First-principles data

With r²SCAN, we obtain for La4Pd12Al in Im-3m a reflectivity for light of wavelength 450 nm of 48 %, a reflectivity for light of wavelength 550 nm of 48 %, a reflectivity for light of wavelength 633 nm of 44 % and a reflectivity for light of wavelength 650 nm of 44 %.
With r²SCAN, we obtain for hexagonal SnNb3S6 in P6_322 a reflectivity for light of wavelength 450 nm of 39 %, a reflectivity for light of wavelength 550 nm of 38 %, a reflectivity for light of wavelength 633 nm of 39 % and a reflectivity for light of wavelength 650 nm of 39 %.
Calculations on tetragonal ScZr2Pt9 in P4/mmm with r²SCAN yield a reflectivity for light of wavelength 450 nm of 61 %, a reflectivity for light of wavelength 550 nm of 56 %, a reflectivity for light of wavelength 633 nm of 58 % and a reflectivity for light of wavelength 650 nm of 59 %.
Calculations on Ba2Pt4Ga3Si in P-4m2 with r²SCAN yield a reflectivity for light of wavelength 450 nm of 44 %, a reflectivity for light of wavelength 550 nm of 63 %, a reflectivity for light of wavelength 633 nm of 65 % and a reflectivity for light of wavelength 650 nm of 65 %.
Calculations on trigonal CoRhIr in P3m1 with r²SCAN yield a reflectivity for light of wavelength 450 nm of 70 %, a reflectivity for light of wavelength 550 nm of 73 %, a reflectivity for light of wavelength 633 nm of 78 % and a reflectivity for light of wavelength 650 nm of 79 %.
Calculations on monoclinic Ta6NbMo2 in C2/m with r²SCAN yield a reflectivity for light of wavelength 450 nm of 52 %, a reflectivity for light of wavelength 550 nm of 52 %, a reflectivity for light of wavelength 633 nm of 54 % and a reflectivity for light of wavelength 650 nm of 55 %.
With r²SCAN, we obtain for tetragonal Ni5SnGe in P4/mmm a reflectivity for light of wavelength 450 nm of 48 %, a reflectivity for light of wavelength 550 nm of 59 %, a reflectivity for light of wavelength 633 nm of 63 % and a reflectivity for light of wavelength 650 nm of 63 %.
With r²SCAN, we obtain for orthorhombic SrCu3Si in Imma a reflectivity for light of wavelength 450 nm of 52 %, a reflectivity for light of wavelength 550 nm of 57 %, a reflectivity for light of wavelength 633 nm of 60 % and a reflectivity for light of wavelength 650 nm of 61 %.
Calculations on monoclinic La2PdSn3 in Cm with r²SCAN yield a reflectivity for light of wavelength 450 nm of 50 %, a reflectivity for light of wavelength 550 nm of 53 %, a reflectivity for light of wavelength 633 nm of 56 % and a reflectivity for light of wavelength 650 nm of 56 %.
With r²SCAN, we obtain for MgAg2Zn2 in P4/mbm a reflectivity for light of wavelength 450 nm of 79 %, a reflectivity for light of wavelength 550 nm of 77 %, a reflectivity for light of wavelength 633 nm of 76 % and a reflectivity for light of wavelength 650 nm of 76 %.
With r²SCAN, we obtain for Sc6CuZn5 in Cmmm a reflectivity for light of wavelength 450 nm of 45 %, a reflectivity for light of wavelength 550 nm of 46 %, a reflectivity for light of wavelength 633 nm of 47 % and a reflectivity for light of wavelength 650 nm of 48 %.
Calculations on tetragonal YbRu2Ge2 in I4/mmm with r²SCAN yield a reflectivity for light of wavelength 450 nm of 41 %, a reflectivity for light of wavelength 550 nm of 44 %, a reflectivity for light of wavelength 633 nm of 46 % and a reflectivity for light of wavelength 650 nm of 45 %.
Calculations on monoclinic Nb3Pt4Al2 in C2/m with r²SCAN yield a reflectivity for light of wavelength 450 nm of 60 %, a reflectivity for light of wavelength 550 nm of 59 %, a reflectivity for light of wavelength 633 nm of 61 % and a reflectivity for light of wavelength 650 nm of 62 %.
With r²SCAN, we obtain for orthorhombic Mg2NiP in Amm2 a reflectivity for light of wavelength 450 nm of 40 %, a reflectivity for light of wavelength 550 nm of 46 %, a reflectivity for light of wavelength 633 nm of 53 % and a reflectivity for light of wavelength 650 nm of 55 %.
Calculations on rhombohedral ScMgAu4Al2 in R-3m with r²SCAN yield a reflectivity for light of wavelength 450 nm of 61 %, a reflectivity for light of wavelength 550 nm of 64 %, a reflectivity for light of wavelength 633 nm of 69 % and a reflectivity for light of wavelength 650 nm of 70 %.
Calculations on Ba2RhPdGa6 in R-3m with r²SCAN yield a reflectivity for light of wavelength 450 nm of 56 %, a reflectivity for light of wavelength 550 nm of 59 %, a reflectivity for light of wavelength 633 nm of 54 % and a reflectivity for light of wavelength 650 nm of 53 %.
With r²SCAN, we obtain for orthorhombic Sr2Pt3Ge5 in Ibam a reflectivity for light of wavelength 450 nm of 47 %, a reflectivity for light of wavelength 550 nm of 51 %, a reflectivity for light of wavelength 633 nm of 55 % and a reflectivity for light of wavelength 650 nm of 55 %.
Calculations on Zr2P3S in P4mm with r²SCAN yield a reflectivity for light of wavelength 450 nm of 50 %, a reflectivity for light of wavelength 550 nm of 54 %, a reflectivity for light of wavelength 633 nm of 52 % and a reflectivity for light of wavelength 650 nm of 51 %.
Calculations on Sr2Cu6Sb5 in I4/mmm with r²SCAN yield a reflectivity for light of wavelength 450 nm of 51 %, a reflectivity for light of wavelength 550 nm of 50 %, a reflectivity for light of wavelength 633 nm of 50 % and a reflectivity for light of wavelength 650 nm of 49 %.
Calculations on orthorhombic BaSn2Bi3 in Pmmn with r2SCAN+rVV10 yield a reflectivity for light of wavelength 450 nm of 60 %, a reflectivity for light of wavelength 550 nm of 59 %, a reflectivity for light of wavelength 633 nm of 57 % and a reflectivity for light of wavelength 650 nm of 58 %.
With r²SCAN, we obtain for PrMo6S8 in R-3 a reflectivity for light of wavelength 450 nm of 41 %, a reflectivity for light of wavelength 550 nm of 44 %, a reflectivity for light of wavelength 633 nm of 44 % and a reflectivity for light of wavelength 650 nm of 44 %.
With r²SCAN, we obtain for monoclinic YPtZn11 in C2/m a reflectivity for light of wavelength 450 nm of 56 %, a reflectivity for light of wavelength 550 nm of 58 %, a reflectivity for light of wavelength 633 nm of 66 % and a reflectivity for light of wavelength 650 nm of 67 %.
Calculations on Y2SiP in Cmcm with r²SCAN yield a reflectivity for light of wavelength 450 nm of 39 %, a reflectivity for light of wavelength 550 nm of 36 %, a reflectivity for light of wavelength 633 nm of 38 % and a reflectivity for light of wavelength 650 nm of 39 %.
With r²SCAN, we obtain for La4PtAg2In in R-3m a reflectivity for light of wavelength 450 nm of 46 %, a reflectivity for light of wavelength 550 nm of 56 %, a reflectivity for light of wavelength 633 nm of 53 % and a reflectivity for light of wavelength 650 nm of 53 %.